r2SCAN+rVV10 predicts that NiSe6V2 [C2/m, No. 12] has a Vzz at the Ni nucleus of -7.61 ×10²¹ V/m², an EFG asymmetry (Ni) of 0.20, an unsigned quadrupole coupling constant (QCC) of Ni of 29.8 MHz, a Ni NQR frequency ν_NQR (highest line) of 15.0 MHz, a Vzz at the V nucleus of 2.07 ×10²¹ V/m² and an EFG asymmetry (V) of 0.46. r²SCAN gives BiLiO4Pd2 [P4/nmm, No. 129] an rms vibrational amplitude of oxygen in the c direction at 298 K of 0.093 Å and a u_rms of O perpendicular to c at 298 K of 0.082 Å. r²SCAN predicts that the (100) surface plane of AgAlS2 (silver aluminum disulfide) [Pna2_1, No. 33] (film 6.6 angstroms in thickness) has a surface formation energy of 0.3 J/m^2. HSE06 with spin–orbit coupling predicts that GaAs0.6875P0.3125/Hg0.1875Zn0.375Mg0.4375S0.4375Se0.5625 on GaAs(110) has a ΔEv (GaAs0.6875P0.3125 relative to Hg0.1875Zn0.375Mg0.4375S0.4375Se0.5625) of 1.07 eV, a calculated Eg(GaAs0.6875P0.3125) of 1.50 eV and a calculated Eg(Hg0.1875Zn0.375Mg0.4375S0.4375Se0.5625) of 2.32 eV. r²SCAN gives CrLiS4U [Imma, No. 74] a net magnetic moment μ of 0.7 Bohr magnetons per atom. r2SCAN+rVV10 gives F13RbSb4 [I4/m, No. 87] a crystallographic density Dx of 4.78 g/cc. r2SCAN+D4+SOC predicts that La4S4SeTe [C2/m, No. 12] has a hole effective mass (harmonic mean over directions) of 1.523 mₑ and an energy relative to the composition-weighted average of La2S2Te and La2S2Se in their Immm forms of 9.608 meV per atom. DFT-LDA gives Al3GaS4Se2 [Cm] a V/N of 23 Å³ per atom. PET-MAD-S 1.6 (machine-learned potential) predicts that wurtz-stannite AgCd2GaS4 has a heat of formation of -0.7 eV atom⁻¹. r2SCAN+rVV10 predicts that Br6InLi2Na [R3, No. 146] has an effective mass of electrons of 0.73 mₑ. r2SCAN+rVV10 gives Fd-3m PrMg2(100) on Cmcm BaCu4S3(021) (remark: this method failed a lab check: work of separation) an ideal work of separation of 2.18 J/m^2. r²SCAN predicts that Fe2NbTi [P4/mmm, No. 123] has a spontaneous magnetization of 0.29 T and a degree of spin polarisation at the Fermi energy of 0.0 %. r²SCAN predicts that Ca3Ge4Pd4 [Immm, No. 71] has an rms atomic displacement of calcium per Cartesian direction at 298 K of 0.106 Å, an rms atomic displacement of palladium per Cartesian direction at 298 K of 0.101 Å and an rms atomic displacement of germanium per Cartesian direction at 298 K of 0.097 Å. HSE gives a thallium atom occupying an indium lattice site (site 1 of 2) in In3Sc2Se6Y [C2/m, No. 12] (substituted fraction x = 1/9) a calculated largest energy gap near the Fermi level of 0.825 eV and a calculated E_gap (HOMO-LUMO) of 0.825 eV. a dielectric-dependent hybrid with spin–orbit coupling gives AgTaO3/YScO3 on YScO3(001) (remark: this method failed a lab check: barrier for electrons) a ΔEc (YScO3 relative to AgTaO3) of 2.774 eV. mBEEF predicts that Hf2CoN [Cmcm] (remark: doubtful: it includes the strain energy of another functional's geometry) has a heat of formation of -1.0 eV atom⁻¹.